Simulation summary

With r2SCAN, we obtain for Ca4In5Sn2 in P2/m an imaginary part of the interband dielectric function at 0.5 eV of 91, an imaginary part of the interband dielectric function at 0.75 eV of 44, an imaginary part of the interband dielectric function at 1 eV of 37, an imaginary part of the interband dielectric function at 1.25 eV of 30, an imaginary part of the interband dielectric function at 1.5 eV of 25 and an imaginary part of the interband dielectric function at 2 eV of 16.
With r2SCAN, we obtain for YAu3Zn3 in R-3 a plasma frequency of 3.53 eV, a root-mean-square Fermi velocity of 5.82 ×10⁵ m/s, a product of resistivity and mean free path of 24.6 ×10⁻¹⁶ Ω m², a lowest plasma frequency ω_p of 3.48 eV, a maximum plasma frequency of 3.62 eV and a ρλ product along the best axis of 22.1 ×10⁻¹⁶ Ω m².
With r2SCAN, we obtain for Pu2Rh3As in R-3m a zz component of the Rh electric-field-gradient tensor in its principal axis system of 4.92 ×10²¹ V/m², an EFG asymmetry parameter η at the Rh site of 0.42, a zz component of the As electric-field-gradient tensor in its principal axis system of 0.81 ×10²¹ V/m², an EFG asymmetry parameter η at the As site of 0.57, a magnitude of the As quadrupole coupling constant of 6.12 MHz and a highest ν_NQR(As) of 3.22 MHz.
With PBEsol, we obtain for TaNbRu2Co2Pt2 in Pmmm (2/2 SL) an atomic volume of 14 A^3/atom.
With HSE06 with spin–orbit coupling, we obtain for conduction electrons in Mg(NO3)2·2H2O in P2_1/c a maximum PF/τ at 300 K of 8.5 ×10¹⁰ W/(m K² s), a maximum PF/τ at 600 K of 14 ×10¹⁰ W/(m K² s) and a maximum PF/τ at 900 K of 15 ×10¹⁰ W/(m K² s).
Calculations on CdCuSb2 in Amm2 with PET-OMat-S (machine-learned potential) yield an atomic volume of 26 A^3/atom.
Calculations on Ca2BiCrO6 in Cmc2_1 with HSE06 yield a theoretical electronic band gap of 2.5 eV.
Calculations on HfCrAl6 in P4/mmm with r2SCAN yield a R(450 nm) of 55 %, a R(550 nm) of 57 %, a R(633 nm) of 58 % and a R(650 nm) of 58 %.
With HSE06, we obtain for Fe3As2O8 in P-1 ((001) in-plane biaxial strain of +1%) a cell length a of 5.257 Å, a length of lattice vector b of 5.461 Å, a unit-cell edge length c of 6.743 Å, a mass density of 4.376 g/cm3, a ⟨d_NN⟩ of 1.753 Å and a min. As–1NN distance of 1.667 Å.
With r2SCAN, we obtain for Sr2Ru2Rh3B4 in Fmmm a plasma frequency of 3.18 eV, a root-mean-square Fermi velocity of 3.60 ×10⁵ m/s, a product of resistivity and mean free path of 19.1 ×10⁻¹⁶ Ω m², a lowest plasma frequency ω_p of 2.68 eV, a maximum plasma frequency of 3.62 eV and a ρλ product along the best axis of 16.4 ×10⁻¹⁶ Ω m².
Calculations on free holes in BaSrCaWO6 in P-1 with HSE06 with spin–orbit coupling (remark: The holes are so heavy that they may hop rather than move in bands, which the calculation assumes) yield a 900 K Seebeck coefficient when doped to 1e+18 carriers per cubic centimeter of 893 μV/K, a 900 K Seebeck coefficient when doped to 1e+19 carriers per cubic centimeter of 695 μV/K, a 900 K Seebeck coefficient when doped to 1e+20 carriers per cubic centimeter of 497 μV/K and a 900 K Seebeck coefficient when doped to 1e+21 carriers per cubic centimeter of 299 μV/K.
Calculations on substitutional Pd on the In site in amorphous O-In (40 at.% In, balance O) (arithmetic mean over sites) with HSE06 (remark: this method failed its lab check; a learned potential made the glass) yield a defect U_eff, charge state 0 of 0.27 eV and a defect U_eff, charge state -1 of 1.29 eV.
With PBEsol+D3(BJ), we obtain for B2PAs in Pmc2_1 a lowest zone-center optical phonon frequency (negative if imaginary) of 136.3 cm-1.
Calculations on the (017) surface of Co4Ni3 in Immm (ending in Co4Ni3 over Co4Ni3) with r2SCAN yield a mean in-plane tensile surface stress of 2.0 N/m.
With r2SCAN, we obtain for La3Ni3Ge2 in Cmcm a germanium 4s occupation number per atom of 1.4, a centroid of the occupied Ge 4s PDOS (E_F = 0) of -8.60 eV, a germanium 4p occupation number per atom of 3.1 and a centroid of the occupied Ge 4p PDOS (E_F = 0) of -2.48 eV.
With r2SCAN, we obtain for M'-lutetium tantalate a m_e* of 2.20 mₑ.